First-principles data

Ta2V3Mo3 in Immm | r2SCAN | ħω_p (intraband, unscreened): 6.63 eV | minimum unscreened plasma energy over polarizations: 5.75 eV | lowest plasmon excitation energy: 11.72 eV | −ε_1/ε_2 at 633 nm: 0.15 | solar absorptance of an opaque sample: 33 % | visible light transmittance of a 10 nm film: 16 %
La4In5Ge2 in P2/m | r2SCAN | ħω_p (intraband, unscreened): 2.90 eV | minimum unscreened plasma energy over polarizations: 2.59 eV | lowest plasmon excitation energy: 12.10 eV | −ε_1/ε_2 at 633 nm: 0.06 | solar absorptance of an opaque sample: 45 % | visible light transmittance of a 10 nm film: 26 %
Pd5Pt3 in R-3m | r2SCAN | ħω_p (intraband, unscreened): 6.66 eV | minimum unscreened plasma energy over polarizations: 6.44 eV | −ε_1/ε_2 at 633 nm: 1.1 | solar absorptance of an opaque sample: 21 % | visible light transmittance of a 10 nm film: 20 % | hyperbolic bandwidth: 0.00 eV
V2MoRh in P4/mmm | r2SCAN | ħω_p (intraband, unscreened): 4.79 eV | minimum unscreened plasma energy over polarizations: 4.72 eV | lowest plasmon excitation energy: 10.87 eV | −ε_1/ε_2 at 633 nm: 0.23 | solar absorptance of an opaque sample: 34 % | visible light transmittance of a 10 nm film: 13 %
CaY2Cu in P4/mmm | r2SCAN | ħω_p (intraband, unscreened): 2.92 eV | minimum unscreened plasma energy over polarizations: 2.78 eV | lowest plasmon excitation energy: 11.25 eV | −ε_1/ε_2 at 633 nm: 0.52 | solar absorptance of an opaque sample: 41 % | visible light transmittance of a 10 nm film: 40 %
La3RuAu2 in Cmmm | r2SCAN | ħω_p (intraband, unscreened): 3.78 eV | minimum unscreened plasma energy over polarizations: 3.57 eV | lowest plasmon excitation energy: 10.97 eV | −ε_1/ε_2 at 633 nm: 0.11 | solar absorptance of an opaque sample: 41 % | visible light transmittance of a 10 nm film: 24 %
HfPt2Au in Pmmn | r2SCAN | ħω_p (intraband, unscreened): 5.18 eV | minimum unscreened plasma energy over polarizations: 4.09 eV | lowest plasmon excitation energy: 12.44 eV | solar absorptance of an opaque sample: 46 % | visible light transmittance of a 10 nm film: 23 % | hyperbolic bandwidth: 0.00 eV
CaAg2Si2 in P4/nmm | r2SCAN | ħω_p (intraband, unscreened): 5.40 eV | minimum unscreened plasma energy over polarizations: 4.97 eV | lowest plasmon excitation energy: 13.17 eV | −ε_1/ε_2 at 633 nm: 1.1 | solar absorptance of an opaque sample: 36 % | visible light transmittance of a 10 nm film: 50 %
Mg5InAl in P4/mmm | r2SCAN | ħω_p (intraband, unscreened): 6.24 eV | minimum unscreened plasma energy over polarizations: 6.07 eV | lowest plasmon excitation energy: 11.41 eV | −ε_1/ε_2 at 633 nm: 1.1 | solar absorptance of an opaque sample: 21 % | visible light transmittance of a 10 nm film: 16 %
La3Pd3Pt in Imm2 | r2SCAN | ħω_p (intraband, unscreened): 3.14 eV | lowest plasmon excitation energy: 10.23 eV | solar absorptance of an opaque sample: 48 % | visible light transmittance of a 10 nm film: 26 % | hyperbolic bandwidth: 0.00 eV | mean imaginary part of the interband dielectric function from 800 to 2500 nm: 25
RhIrPt6 in P4/mmm | r2SCAN | ħω_p (intraband, unscreened): 7.22 eV | minimum unscreened plasma energy over polarizations: 6.76 eV | −ε_1/ε_2 at 633 nm: 1.1 | solar absorptance of an opaque sample: 18 % | visible light transmittance of a 10 nm film: 15 % | hyperbolic bandwidth: 0.00 eV
Sc7Rh2Se2 in Imm2 | r2SCAN | ħω_p (intraband, unscreened): 1.50 eV | minimum unscreened plasma energy over polarizations: 1.05 eV | lowest plasmon excitation energy: 15.49 eV | −ε_1/ε_2 at 633 nm: 0.05 | solar absorptance of an opaque sample: 50 % | visible light transmittance of a 10 nm film: 41 %
La2Pt4CuSi3 in P-4m2 | r2SCAN | ħω_p (intraband, unscreened): 4.23 eV | minimum unscreened plasma energy over polarizations: 2.45 eV | lowest plasmon excitation energy: 14.66 eV | solar absorptance of an opaque sample: 44 % | visible light transmittance of a 10 nm film: 32 % | hyperbolic bandwidth: 0.00 eV
EuPt4B in P6/mmm | r2SCAN | ħω_p (intraband, unscreened): 3.59 eV | minimum unscreened plasma energy over polarizations: 3.05 eV | −ε_1/ε_2 at 633 nm: 0.07 | solar absorptance of an opaque sample: 40 % | visible light transmittance of a 10 nm film: 24 % | mean imaginary part of the interband dielectric function from 800 to 2500 nm: 40
MgHfPd6 in P4/mmm | r2SCAN | ħω_p (intraband, unscreened): 4.92 eV | minimum unscreened plasma energy over polarizations: 4.40 eV | solar absorptance of an opaque sample: 44 % | visible light transmittance of a 10 nm film: 12 % | hyperbolic bandwidth: 0.00 eV | mean imaginary part of the interband dielectric function from 800 to 2500 nm: 14
YPtZn2Ga in Imm2 | r2SCAN | ħω_p (intraband, unscreened): 6.02 eV | minimum unscreened plasma energy over polarizations: 5.36 eV | lowest plasmon excitation energy: 13.63 eV | −ε_1/ε_2 at 633 nm: 0.98 | solar absorptance of an opaque sample: 33 % | visible light transmittance of a 10 nm film: 39 %
SrAu4Zn6 in P-6m2 | r2SCAN | ħω_p (intraband, unscreened): 5.67 eV | minimum unscreened plasma energy over polarizations: 4.90 eV | lowest plasmon excitation energy: 10.35 eV | −ε_1/ε_2 at 633 nm: 1.4 | solar absorptance of an opaque sample: 20 % | visible light transmittance of a 10 nm film: 26 %
Rh5ZnB2 in Immm | r2SCAN | ħω_p (intraband, unscreened): 5.10 eV | minimum unscreened plasma energy over polarizations: 3.86 eV | lowest plasmon excitation energy: 23.20 eV | −ε_1/ε_2 at 633 nm: 0.21 | solar absorptance of an opaque sample: 35 % | visible light transmittance of a 10 nm film: 20 %
Ni4PdAu in F-43m | r2SCAN | ħω_p (intraband, unscreened): 5.01 eV | lowest plasmon excitation energy: 7.81 eV | −ε_1/ε_2 at 633 nm: 0.34 | solar absorptance of an opaque sample: 32 % | visible light transmittance of a 10 nm film: 21 % | mean imaginary part of the interband dielectric function from 800 to 2500 nm: 42
ZrPtAu in I4mm | r2SCAN | ħω_p (intraband, unscreened): 4.55 eV | minimum unscreened plasma energy over polarizations: 4.31 eV | lowest plasmon excitation energy: 0.89 eV | interband absorption onset energy: 0.83 eV | optical transparency window width ΔE above the plasmon: 0.00 eV | solar absorptance of an opaque sample: 54 %
Zr4CuC2 in Cmcm | r2SCAN | ħω_p (intraband, unscreened): 2.45 eV | minimum unscreened plasma energy over polarizations: 1.80 eV | lowest plasmon excitation energy: 17.38 eV | solar absorptance of an opaque sample: 50 % | visible light transmittance of a 10 nm film: 38 % | hyperbolic bandwidth: 0.00 eV
Hf2CTe in P63/mmc | r2SCAN | ħω_p (intraband, unscreened): 3.50 eV | minimum unscreened plasma energy over polarizations: 3.11 eV | lowest plasmon excitation energy: 19.40 eV | solar absorptance of an opaque sample: 50 % | visible light transmittance of a 10 nm film: 36 % | hyperbolic bandwidth: 0.00 eV
NiIr2Pd in R-3m | r2SCAN | ħω_p (intraband, unscreened): 7.22 eV | minimum unscreened plasma energy over polarizations: 6.50 eV | −ε_1/ε_2 at 633 nm: 1.0 | solar absorptance of an opaque sample: 20 % | visible light transmittance of a 10 nm film: 16 % | hyperbolic bandwidth: 0.00 eV
MgRh2Zn6 in C2/m | r2SCAN | ħω_p (intraband, unscreened): 5.74 eV | minimum unscreened plasma energy over polarizations: 4.83 eV | lowest plasmon excitation energy: 14.16 eV | −ε_1/ε_2 at 633 nm: 0.29 | solar absorptance of an opaque sample: 35 % | visible light transmittance of a 10 nm film: 27 %
La2Pt3AgSn4 in P-4m2 | r2SCAN | ħω_p (intraband, unscreened): 4.70 eV | minimum unscreened plasma energy over polarizations: 4.01 eV | lowest plasmon excitation energy: 12.70 eV | solar absorptance of an opaque sample: 45 % | visible light transmittance of a 10 nm film: 31 % | hyperbolic bandwidth: 0.00 eV
Ca2Pt9Al16 in Immm | r2SCAN | ħω_p (intraband, unscreened): 4.23 eV | minimum unscreened plasma energy over polarizations: 2.39 eV | lowest plasmon excitation energy: 17.31 eV | −ε_1/ε_2 at 633 nm: 0.56 | solar absorptance of an opaque sample: 39 % | visible light transmittance of a 10 nm film: 38 %
Ti2Co in Cmcm | r2SCAN | ħω_p (intraband, unscreened): 2.47 eV | minimum unscreened plasma energy over polarizations: 2.30 eV | lowest plasmon excitation energy: 10.95 eV | solar absorptance of an opaque sample: 41 % | visible light transmittance of a 10 nm film: 19 % | hyperbolic bandwidth: 0.00 eV
SrAgAlGe2 in I-4m2 | r2SCAN | ħω_p (intraband, unscreened): 3.60 eV | lowest plasmon excitation energy: 13.80 eV | solar absorptance of an opaque sample: 49 % | visible light transmittance of a 10 nm film: 26 % | hyperbolic bandwidth: 0.00 eV | mean imaginary part of the interband dielectric function from 800 to 2500 nm: 20
BaPdPtGe2 in I-4m2 | r2SCAN | ħω_p (intraband, unscreened): 4.67 eV | minimum unscreened plasma energy over polarizations: 3.48 eV | lowest plasmon excitation energy: 12.00 eV | −ε_1/ε_2 at 633 nm: 0.46 | solar absorptance of an opaque sample: 44 % | visible light transmittance of a 10 nm film: 39 %
La2Rh12Si7 in P-6 | r2SCAN | ħω_p (intraband, unscreened): 2.20 eV | minimum unscreened plasma energy over polarizations: 1.65 eV | lowest plasmon excitation energy: 16.88 eV | −ε_1/ε_2 at 633 nm: 0.03 | solar absorptance of an opaque sample: 42 % | visible light transmittance of a 10 nm film: 22 %
CaRuRhP2 in I-4m2 | r2SCAN | ħω_p (intraband, unscreened): 3.85 eV | minimum unscreened plasma energy over polarizations: 3.59 eV | lowest plasmon excitation energy: 18.12 eV | solar absorptance of an opaque sample: 48 % | visible light transmittance of a 10 nm film: 26 % | hyperbolic bandwidth: 0.00 eV
Zr4IrPd in P4/mcc | r2SCAN | ħω_p (intraband, unscreened): 2.48 eV | minimum unscreened plasma energy over polarizations: 2.33 eV | lowest plasmon excitation energy: 9.07 eV | −ε_1/ε_2 at 633 nm: 0.24 | solar absorptance of an opaque sample: 37 % | visible light transmittance of a 10 nm film: 23 %